Simulation summary

According to r²SCAN, NaCaP3O9 (P-1) has an avg. Bader vol. (Na) of 8.4 Å3, an avg. Bader vol. (Ca) of 11.8 Å3, an avg. Bader vol. (P) of 2.9 Å3 and an avg. Bader vol. (O) of 16.1 Å3.
According to HSE, Ni4CuSe8 (F-43m) has a density of states N(E) averaged over approximately E_F ± 0.4 eV of 0.407 states/eV per atom.
At the r²SCAN level, Ho2SiO4Se (Pbcm) (at T = 300 K) shows a median heat-carrier MFP of 16 nm, a median v_g (heat carriers) of 2.2 km/s and a median τ_ph (heat carriers) of 7.8 ps.
According to r²SCAN, CeEuCu4Si4 (P4/mmm) has a formation energy relative to the convex hull of 5 meV per atom, a cohesive energy E_c of 4.59 eV atom⁻¹ and a calculated density of 6.67 g cm⁻³.
At the r²SCAN+rVV10 level, the (0001) face of In2Nb3Se4S2 (P-6m2) shows a γ_surf of 0.1 J/m².
At the r²SCAN+SOC level, C15H20N2O2 (C2) shows an energy separation of the spin-split valence bands of 0.00 meV and a conduction-band spin splitting Δ_c of 0.00 meV.
At the r²SCAN+rVV10 level, amorphous Ge34S36Te30 (remark: a learned potential made the glass; this method failed its lab check; its conductivities tend to be low) shows a diffuson thermal conductivity (Allen-Feldman) at 300 K of 0.149 W/m·K and a thermal diffusivity α at 300 K of 0.116 mm²/s.
At the r²SCAN shifted to the HSE06 gap level, NaCa2TcN4 (Pmn21) shows a static index of refraction (electronic only) of 2.32, a high-frequency dielectric constant ε_∞ of 5.40, a refractive index at 589 nm of 2.49, a birefringence Δn at long wavelengths of 0.077, a 589 nm birefringence of 0.094 and an Abbe number of 9.7.
At the r²SCAN level, Ba3Co(CN)3 (P63/m) shows a modulus of elasticity in shear of 25.2 GPa, a Young's modulus of 65.6 GPa, a Poisson's coefficient ν of 0.30, a calculated density of 4.43 g cm⁻³, a K of 55.6 GPa and an elastic anisotropy index Aᵁ of 1.0.
At the r²SCAN level, the (10-10) face of Hf (P63/mmc) (top layer a half layer of Hf, then Hf) shows a displacement of surface hafnium atoms away from the middle of the slab of -0.28 Å.
According to HSE06+SOC, negative charge carriers (e⁻) in YSc5N6 (C2/m) has a Seebeck coefficient S at T = 900 K and doping concentration 1e+18 cm⁻³ of -554 uV/K, a Seebeck coefficient S at T = 900 K and doping concentration 1e+19 cm⁻³ of -400 uV/K, a Seebeck coefficient S at T = 900 K and doping concentration 1e+20 cm⁻³ of -210 uV/K and a Seebeck coefficient S at T = 900 K and doping concentration 1e+21 cm⁻³ of -67 uV/K.
According to r²SCAN+rVV10, CoAu2(CN)8·8H2O (P-1) has a depth of the opposite-spin VBM below the overall VBM of 0.63 eV and an energy of the other spin channel's band edge above the conduction band minimum of 0.25 eV.
According to PET-OMat-S (machine-learned potential), Ag2HgSnSe2Te2 (C2) has a G_H of 12.44 GPa, a Young's modulus (Voigt–Reuss–Hill average) of 33.52 GPa, a Hill-averaged Poisson ratio of 0.347, a v_L (polycrystal) of 2.936 km/s, a speed of sound (shear waves, polycrystal) of 1.420 km/s and a Debye temperature Θ_D from the average sound velocity of 149.8 K.
At the r²SCAN level, LaPtGe (I41md) shows a plasma frequency along the a axis of 3.2 eV and an ω_p (E ∥ c) of 2.6 eV.
According to r²SCAN+rVV10 with HSE06 band edges, the V_S defect in ordered Hg0.25Cd0.75S (P-43m) (under the most favorable growth conditions for the defect) has a defect formation energy ΔH_D,q (q = +2, E_F = E_V) of 0.02 eV, a defect formation energy ΔH_D,q (q = +1, E_F = E_V) of 1.50 eV, a defect formation energy ΔH_D,q (q = 0, E_F = E_V) of 1.78 eV, a defect formation energy ΔH_D,q (q = -1, E_F = E_V) of 3.91 eV and a defect formation energy ΔH_D,q (q = -2, E_F = E_V) of 6.01 eV.
At the r²SCAN+U level, NdFe3(BO3)4 (R32) (at T = 300 K) shows an a-axis lattice thermal conductivity of a single 100 nm grain of 3.1 W/m·K, a lattice thermal conductivity along the b axis within a single 100 nm grain of 3.1 W/m·K and a c-axis κ_ph within one 100 nm crystallite of 3.6 W/m·K.
At the r²SCAN level, YPtZn4 (Cmcm) shows an optical absorption per unit volume of a small spherical particle in water between 400 and 700 nm of 22 μm²/μm³ and an optical absorption per unit volume of a small spherical particle in water between 700 and 1350 nm of 2.9 μm²/μm³.
At the r²SCAN level, Sr4GaP (Cmmm) shows a magnetic moment at the Ga site of -0.12 Bohr magnetons and a magnetic moment at the P site of 0.03 Bohr magnetons.
According to r²SCAN+rVV10 with HSE06 band edges, ScOBr/ZrNI bilayer has a conduction band offset ΔE_c (positive if lower in ZrNI) of 0.925 eV.
At the r²SCAN level, Y2Ag2Se3S (Cm) shows a second-order elastic constant C11 of 116 GPa, a second-order elastic constant C12 of 29.8 GPa, a second-order elastic constant C13 of 43.1 GPa, a second-order elastic constant C22 of 115 GPa, a second-order elastic constant C23 of 47.0 GPa and a second-order elastic constant C33 of 86.5 GPa.
According to r²SCAN, Mn2Pd5Pt5 (C2/m) has a Fermi-level density of states of 0.83 per eV per atom.
At the vdW-DF2 level, a neutral H vacancy in a sheet of YHBrI (36-atom cell) (remark: doubtful) shows an E_vac − E_CBM of 3.7 eV.
According to r²SCAN, Zr2Pt9Bi (P4/mmm) has a Zr 4d partial density of states at the Fermi level per eV per Zr atom of 0.26, a Pt 5d partial density of states at the Fermi level per eV per Pt atom of 0.21, a Bi 6s partial density of states at the Fermi level per eV per Bi atom of 0.095 and a Bi 6p partial density of states at the Fermi level per eV per Bi atom of 0.76.
At the r²SCAN+rVV10 level, AlZrBr7 (Pc) shows an electron DOS effective mass of 13 m_0, an effective density of states in the conduction band at 300 K of 1.2e+21 cm⁻³, an energy separation to the next conduction band of 0.00 eV, a hole effective mass of 12 m_0, a m*_DOS,h of 11 m_0 and an effective density of states in the valence band at 300 K of 9.3e+20 cm⁻³.
At the r²SCAN level, Y4PdAg2Al (R-3m) shows a second-order elastic constant C11 of 116 GPa, a second-order elastic constant C12 of 63.1 GPa, a second-order elastic constant C13 of 48.4 GPa, a second-order elastic constant C33 of 131 GPa, a second-order elastic constant C44 of 31.2 GPa and a second-order elastic constant C14 of -5.6 GPa.
According to GGA-PBEsol, SrMgSe4 (I222) has a wavenumber of the lowest-lying optical phonon at the Brillouin zone centre (negative if imaginary) of 59.48 cm-1, a relative permittivity ε_r (electronic contribution, averaged over directions) of 8.605 and a long-wavelength index of refraction (isotropic average) of 2.933.
At the r²SCAN level, MgAgGa (P-62m) shows a width of the hyperbolic region of 0.00 eV and an absorptive part ε_2 of the interband dielectric function averaged from 800 to 2500 nm of 58.
At the HSE12s level, the (100) surface of KAuSe (Cmcm) (9.7 Å film) shows a valence band maximum below the vacuum level of 4.9 eV.
At the r²SCAN level, Fr2NaGdF6 (Fm-3m) shows a magnitude of the spin contribution to the gadolinium magnetic moment in the presence of SOC of 6.81 Bohr magnetons and a total spin moment (SOC included) of 6.97 μB per formula unit.
According to r²SCAN, K3NpPu2O9 (P-3m1) has a magnitude of the spin contribution to the neptunium magnetic moment in the presence of SOC of 0.96 Bohr magnetons.
At the r²SCAN level, layered perovskite K2SrTa2O7 shows a ΔH_f of -3.0 eV atom⁻¹.
According to HLE16, Na3TeF (Pm-3m) (at a pressure of 2 GPa) has a relative permittivity ε_r (electronic contribution, averaged over directions) of 3.236, a long-wavelength index of refraction (isotropic average) of 1.799 and an extraordinary minus ordinary refractive index of 0.000.